First-principles data

* Nb$_{5}$Sr$_{3}$O$_{15}$ (#127): hybrid DFT (HSE06) cell volume V (Z = 2) 607.7 Å³
* C54 TiSi$_{2}$ (#70): DFT (r2SCAN) cell volume V 335.2 Å³, number of formula units Z 8
* V$_{4}$LiO$_{10}$ (#1): r2SCAN+U cell volume V 209.8 Å³, number of formula units Z 1
* SnV$_{4}$B$_{2}$Se (#187): LDA+U cell volume V (8 atoms) 103.1 Å³